formula  space group  functional  result
trigonal CaBi2O6  P-31m  MACE-MPA-0 (machine-learned potential)  volume of the conventional unit cell (9 atoms) 138.6 Å³
monoclinic NbTi3O8  Cm  GGA-PBEsol  unit cell volume 293.7 Å³; number of atoms in the cell 24
Pb3Y2Sn3S12  Pmc21  r²SCAN  unit-cell volume 928.0 Å³; number of formula units Z 2
monoclinic HfVS2Se2  C2/m  rVV10  volume of the conventional unit cell 261.9 Å³; number of formula units Z 2
monoclinic HfZrNb4N6  C2/m  GGA-PBEsol  unit cell volume 261.5 Å³; number of formula units Z 2
trigonal BaAs2O6  P-31m  r²SCAN  cell volume (Z = 1) 122.2 Å³
tetragonal SiS2  -  PW91  cell volume V 276.5 Å³; number of formula units Z 4
Zr4IrPd3  Pm  r²SCAN  unit cell volume (Z = 1) 151.0 Å³; volume per atom 18.87 Å³
Zn3Al2Ge3P8  I-43m  r2SCAN+rVV10  unit cell volume (64 atoms) 1282 Å³
InGa3P2Sb2  C2  r²SCAN  unit cell volume (16 atoms) 408.3 Å³
rhombohedral NaZnCl3  R-3  GGA-PBEsol  unit cell volume (hexagonal axes, Z = 6) 654.6 Å³
monoclinic Ag3CuIn2  Pm  GGA-PBEsol  unit cell volume 104.3 Å³; number of formula units Z 1
breathing pyrochlore CuGaCr4S8  -  r²SCAN  unit-cell volume 982.8 Å³; number of atoms in the cell 56; volume per atom 17.55 Å³
IrSe2  C2/m  r²SCAN  volume of the conventional unit cell (18 atoms) 352.1 Å³
orthorhombic Hg2ZnTe3  Imm2  GGA-PBEsol  unit cell volume 385.4 Å³; number of formula units Z 2
Sr2TeBr2  R-3m  SevenNet-l3i5+D3(BJ) (machine-learned potential)  volume of the conventional unit cell (hexagonal axes) 544.9 Å³; number of atoms in the cell 15